Calculated properties

Compound & Symmetry & Functional & Result \\
\hline
tetragonal Mn$_{2}$CaSr$_{3}$O$_{8}$ & P4mm, tetragonal & r2SCAN+U & r.m.s. amplitude of thermal vibration of Sr along the c-axis at T = 298 K 0.062 angstrom; Sr RMS displacement ⊥ c at 298 K 0.070 angstrom; r.m.s. amplitude of thermal vibration of Ca along the c-axis at T = 298 K 0.070 angstrom; Ca RMS displacement ⊥ c at 298 K 0.099 angstrom; r.m.s. amplitude of thermal vibration of Mn along the c-axis at T = 298 K 0.056 angstrom; Mn RMS displacement ⊥ c at 298 K 0.049 angstrom \\
triclinic Hg$_{3}$Cs$_{2}$Ge$_{2}$S$_{8}$ & P$\bar{1}$, triclinic & r2SCAN+rVV10 & Ge a-axis RMS displacement at 298 K 0.116 angstrom; rms displacement of Ge along the b axis at 298 K 0.134 angstrom; r.m.s. amplitude of thermal vibration of Ge along the c-axis at T = 298 K 0.130 angstrom; S a-axis RMS displacement at 298 K 0.144 angstrom; rms displacement of S along the b axis at 298 K 0.156 angstrom; r.m.s. amplitude of thermal vibration of S along the c-axis at T = 298 K 0.150 angstrom \\
monoclinic bismuth orthoborate (BiBO$_{3}$) & P2$_{1}$/c, monoclinic & r2SCAN meta-GGA & Bi a-axis RMS displacement at 298 K 0.086 angstrom; rms displacement of Bi along the b axis at 298 K 0.084 angstrom; r.m.s. amplitude of thermal vibration of Bi along the c-axis at T = 298 K 0.084 angstrom; B a-axis RMS displacement at 298 K 0.087 angstrom; rms displacement of B along the b axis at 298 K 0.085 angstrom; r.m.s. amplitude of thermal vibration of B along the c-axis at T = 298 K 0.093 angstrom \\
trigonal magnesium tantalate (MgTa$_{2}$O$_{6}$) & P321, trigonal & r2SCAN meta-GGA & r.m.s. amplitude of thermal vibration of Mg along the c-axis at T = 298 K 0.077 angstrom; Mg RMS displacement ⊥ c at 298 K 0.064 angstrom; r.m.s. amplitude of thermal vibration of Ta along the c-axis at T = 298 K 0.054 angstrom; Ta RMS displacement ⊥ c at 298 K 0.055 angstrom; r.m.s. amplitude of thermal vibration of O along the c-axis at T = 298 K 0.069 angstrom; O RMS displacement ⊥ c at 298 K 0.069 angstrom \\